Crystal & Symmetry & Theory & Result \\
\hline
Cs$_2$RhAgH$_6$ & P-3m1 & r²SCAN + SOC & magnitude of the valence-band spin splitting 0.00 meV; valence-band spin-splitting coefficient α 0.00 eV Å; magnitude of the conduction-band spin splitting 0.00 meV; SOC-induced spin-splitting parameter α (conduction band) 0.00 eV Å \\
ZnInAlO$_4$ & Cmcm & r²SCAN + SOC & magnitude of the valence-band spin splitting 0.00 meV; valence-band spin-splitting coefficient α 0.00 eV Å; magnitude of the conduction-band spin splitting 0.00 meV; SOC-induced spin-splitting parameter α (conduction band) 0.00 eV Å \\
Fr$_4$TlF$_5$ & I4 & r²SCAN + SOC & magnitude of the valence-band spin splitting 0.00 meV; magnitude of the conduction-band spin splitting 67 meV \\
CeS2Cl2 & C2/m & r²SCAN + SOC & magnitude of the valence-band spin splitting 0.00 meV; valence-band spin-splitting coefficient α 0.00 eV Å; magnitude of the conduction-band spin splitting 0.00 meV; SOC-induced spin-splitting parameter α (conduction band) 0.00 eV Å \\
SrAlVO$_5$ & C2/c & r²SCAN + SOC & magnitude of the valence-band spin splitting 0.00 meV; valence-band spin-splitting coefficient α 0.00 eV Å; magnitude of the conduction-band spin splitting 0.00 meV; SOC-induced spin-splitting parameter α (conduction band) 0.00 eV Å \\
Tl2PaTaO8 & Cmmm, no. 65 & r²SCAN + SOC & magnitude of the valence-band spin splitting 0.00 meV; valence-band spin-splitting coefficient α 0.00 eV Å; magnitude of the conduction-band spin splitting 0.00 meV; SOC-induced spin-splitting parameter α (conduction band) 0.00 eV Å \\
strontium carbide & Immm & r²SCAN + SOC & magnitude of the valence-band spin splitting 0.00 meV; valence-band spin-splitting coefficient α 0.00 eV Å; magnitude of the conduction-band spin splitting 0.00 meV; SOC-induced spin-splitting parameter α (conduction band) 0.00 eV Å \\
Na7O2I3 & I4/mmm & r²SCAN + SOC & magnitude of the valence-band spin splitting 0.00 meV; valence-band spin-splitting coefficient α 0.00 eV Å; magnitude of the conduction-band spin splitting 0.00 meV; SOC-induced spin-splitting parameter α (conduction band) 0.00 eV Å \\
C2H6PONSCl2 & P-1 & r²SCAN + SOC & magnitude of the valence-band spin splitting 0.00 meV; valence-band spin-splitting coefficient α 0.00 eV Å; magnitude of the conduction-band spin splitting 0.00 meV; SOC-induced spin-splitting parameter α (conduction band) 0.00 eV Å \\
LiAgSr$_2$Br$_6$ & R3 & r²SCAN + SOC & magnitude of the valence-band spin splitting 1 meV; magnitude of the conduction-band spin splitting 0.00 meV \\
Ba$_3$CdPtO$_6$ & R-3c & r²SCAN + SOC & magnitude of the valence-band spin splitting 0.00 meV; valence-band spin-splitting coefficient α 0.00 eV Å; magnitude of the conduction-band spin splitting 0.00 meV; SOC-induced spin-splitting parameter α (conduction band) 0.00 eV Å \\
C$_{17}$H$_{14}$N$_4$OS & P-1 & r²SCAN + SOC & magnitude of the valence-band spin splitting 0.00 meV; valence-band spin-splitting coefficient α 0.00 eV Å; magnitude of the conduction-band spin splitting 0.00 meV; SOC-induced spin-splitting parameter α (conduction band) 0.00 eV Å \\
C20H32CdN4O6S2 & P-1 & r²SCAN + SOC & magnitude of the valence-band spin splitting 0.00 meV; valence-band spin-splitting coefficient α 0.00 eV Å; magnitude of the conduction-band spin splitting 0.00 meV; SOC-induced spin-splitting parameter α (conduction band) 0.00 eV Å \\
BaSrPH & Amm2 & r²SCAN + SOC & magnitude of the valence-band spin splitting 0.00 meV; valence-band spin-splitting coefficient α 0.05 eV Å; magnitude of the conduction-band spin splitting 0.00 meV \\
KScSe$_4$ & P4/nbm & r²SCAN + SOC & magnitude of the valence-band spin splitting 0.00 meV; valence-band spin-splitting coefficient α 0.00 eV Å; magnitude of the conduction-band spin splitting 0.00 meV; SOC-induced spin-splitting parameter α (conduction band) 0.00 eV Å \\
Cu$_3$PSe$_2$S$_2$ & Pmn2$_1$ & r²SCAN + SOC & magnitude of the valence-band spin splitting 7 meV; valence-band spin-splitting coefficient α 0.10 eV Å; magnitude of the conduction-band spin splitting 0.00 meV; SOC-induced spin-splitting parameter α (conduction band) 0.13 eV Å \\
Hg$_3$O$_2$Cl$_2$ & P2$_1$/c & r²SCAN + SOC & magnitude of the valence-band spin splitting 0.00 meV; valence-band spin-splitting coefficient α 0.00 eV Å; magnitude of the conduction-band spin splitting 0.00 meV; SOC-induced spin-splitting parameter α (conduction band) 0.00 eV Å \\
C$_{30}$H$_{22}$Fe$_2$N$_4$O$_4$ & P-1 & r²SCAN + SOC & magnitude of the valence-band spin splitting 0.00 meV; valence-band spin-splitting coefficient α 0.00 eV Å; magnitude of the conduction-band spin splitting 0.00 meV; SOC-induced spin-splitting parameter α (conduction band) 0.00 eV Å \\
ZnTe6O13 & R-3 & r²SCAN + SOC & magnitude of the valence-band spin splitting 0.00 meV; valence-band spin-splitting coefficient α 0.00 eV Å; magnitude of the conduction-band spin splitting 0.00 meV; SOC-induced spin-splitting parameter α (conduction band) 0.00 eV Å \\
C$_4$SBr$_4$ & Pc & r²SCAN + SOC & magnitude of the valence-band spin splitting 5 meV; valence-band spin-splitting coefficient α 0.10 eV Å; magnitude of the conduction-band spin splitting 7 meV; SOC-induced spin-splitting parameter α (conduction band) 0.08 eV Å \\
FrSbO(OH)$_4$ & P-1 & r²SCAN + SOC & magnitude of the valence-band spin splitting 0.00 meV; valence-band spin-splitting coefficient α 0.00 eV Å; magnitude of the conduction-band spin splitting 0.00 meV; SOC-induced spin-splitting parameter α (conduction band) 0.00 eV Å \\
potassium tetrachloroplatinate & P4/mmm & r²SCAN + SOC & magnitude of the valence-band spin splitting 0.00 meV; valence-band spin-splitting coefficient α 0.00 eV Å; magnitude of the conduction-band spin splitting 0.00 meV; SOC-induced spin-splitting parameter α (conduction band) 0.00 eV Å \\
C$_{12}$H$_4$Cl$_4$S$_4$ & P2$_1$/c & r²SCAN + SOC & magnitude of the valence-band spin splitting 0.00 meV; valence-band spin-splitting coefficient α 0.00 eV Å; magnitude of the conduction-band spin splitting 0.00 meV; SOC-induced spin-splitting parameter α (conduction band) 0.00 eV Å \\
ordered NaIn$_{0.75}$Ga$_{0.25}$S$_2$ & R-3m & r²SCAN + SOC & magnitude of the valence-band spin splitting 0.00 meV; valence-band spin-splitting coefficient α 0.00 eV Å; magnitude of the conduction-band spin splitting 0.00 meV; SOC-induced spin-splitting parameter α (conduction band) 0.00 eV Å \\
Rb$_3$Zr$_2$P$_5$S$_{18}$ & Cc & r²SCAN + SOC & magnitude of the valence-band spin splitting 0.00 meV; magnitude of the conduction-band spin splitting 0.00 meV \\
Mg(XeF$_2$)$_2$(AsF$_6$)$_2$ & Pbam & r²SCAN + SOC & magnitude of the valence-band spin splitting 0.00 meV; valence-band spin-splitting coefficient α 0.00 eV Å; magnitude of the conduction-band spin splitting 0.00 meV; SOC-induced spin-splitting parameter α (conduction band) 0.00 eV Å \\
C21H21OP & R3 & r²SCAN + SOC & magnitude of the valence-band spin splitting 0.00 meV; magnitude of the conduction-band spin splitting 0.00 meV \\
LaAgSnSe3 & P21/m & r²SCAN + SOC & magnitude of the valence-band spin splitting 0.00 meV; valence-band spin-splitting coefficient α 0.00 eV Å; magnitude of the conduction-band spin splitting 0.00 meV; SOC-induced spin-splitting parameter α (conduction band) 0.00 eV Å \\
CsIBr$_4$ & C2/c & r²SCAN + SOC & magnitude of the valence-band spin splitting 0.00 meV; valence-band spin-splitting coefficient α 0.00 eV Å; magnitude of the conduction-band spin splitting 0.00 meV; SOC-induced spin-splitting parameter α (conduction band) 0.00 eV Å \\
Na$_2$AuSb & Cmcm & r²SCAN + SOC & magnitude of the valence-band spin splitting 0.00 meV; valence-band spin-splitting coefficient α 0.00 eV Å; magnitude of the conduction-band spin splitting 0.00 meV; SOC-induced spin-splitting parameter α (conduction band) 0.00 eV Å \\
CsLa$_2$CuSeS$_3$ & Cmcm & r²SCAN + SOC & magnitude of the valence-band spin splitting 0.00 meV; valence-band spin-splitting coefficient α 0.00 eV Å; magnitude of the conduction-band spin splitting 0.00 meV; SOC-induced spin-splitting parameter α (conduction band) 0.00 eV Å \\
KYHg$_2$F$_8$ & Pmmm & r²SCAN + SOC & magnitude of the valence-band spin splitting 0.00 meV; valence-band spin-splitting coefficient α 0.00 eV Å; magnitude of the conduction-band spin splitting 0.00 meV; SOC-induced spin-splitting parameter α (conduction band) 0.00 eV Å \\